Simulation summary

compound & symmetry & system & theory & remark & result \\
\hline
WTaCo8Al2 & P3m1 & - & PBEsol+DMFT & - & maximum long-time d-shell magnetic moment in the paramagnetic phase 0.402 μB; max. d-shell μ$_{inst}$ 1.479 μB; quasiparticle mass enhancement factor m*/m$_b$ 1.480 \\
Al$_4$C$_2$MnRe$_3$Y$_2$ & Fmmm & at the lattice parameters of Y$_2$MnFe$_3$Al$_4$C$_2$ & PBEsol+DMFT & - & maximum long-time d-shell magnetic moment in the paramagnetic phase 0.902 μB; max. d-shell μ$_{inst}$ 2.016 μB; quasiparticle mass enhancement factor m*/m$_b$ 1.545 \\
CdCo$_3$O$_4$ & R3m & - & PBEsol+DMFT & not the ground state & maximum long-time d-shell magnetic moment in the paramagnetic phase 2.857 μB; max. d-shell μ$_{inst}$ 2.882 μB \\
B$_2$CoO$_6$Pb & R-3 & - & PBEsol+DMFT & - & maximum long-time d-shell magnetic moment in the paramagnetic phase 2.841 μB; max. d-shell μ$_{inst}$ 2.871 μB \\